Computed values

## calcium magnesium oxide (Ca₂₆MgO₂₇) (Fm3̄m)
r²SCAN0 results
volume of the conventional unit cell (216 atoms): 2914 Å³

## zinc-blende ZnSe
SCAN results
volume of the conventional unit cell (Z = 4): 179.6 Å³

## C₁₉H₁₄FNO₂ (P1̄)
r²SCAN+rVV10 results
volume of the conventional unit cell: 702.3 Å³
number of atoms in the cell: 74

## sodium lithium niobium selenide (NaLiNb₂Se₆) (R32)
GGA-PBE results
volume of the conventional unit cell (hexagonal axes): 711.5 Å³
number of formula units Z: 3

## SiSe (silicon monoselenide) (Cmc2₁)
r²SCAN results
volume of the conventional unit cell (8 atoms): 204.6 Å³
volume per atom: 25.57 Å³

## sodium lithium antimonide (NaLi₂Sb) (Fm3̄m)
PET-OMat-S (machine-learned potential) results
volume of the conventional unit cell (Z = 4): 319.1 Å³

## Cs2GeOSe2 (C2/m)
r²SCAN+rVV10 results
volume of the conventional unit cell: 794.6 Å³
number of formula units Z: 4

## Zr₉Be₈PbSi₈Bi (P3̄m1)
r²SCAN results
volume of the conventional unit cell (54 atoms): 879.1 Å³
volume per atom: 16.28 Å³

## Fe-Rh-Pd compound Fe₃RhPd₂ (Cmmm)
r²SCAN results
volume of the conventional unit cell: 163.6 Å³
number of atoms in the cell: 12
volume per atom: 13.63 Å³

## Ca2Cu (I4/mmm)
r²SCAN results
volume of the conventional unit cell: 170.2 Å³
number of atoms in the cell: 6

## MgCdS2 (I-42d)
HSEsol results
volume of the conventional unit cell: 374.7 Å³
number of formula units Z: 4

## Co-Ga-In compound Co₃Ga₂In₂ (R3̄m)
PET-OMat-S (machine-learned potential) results
volume of the conventional unit cell (hexagonal axes): 321.6 Å³
number of atoms in the cell: 21
volume per atom: 15.32 Å³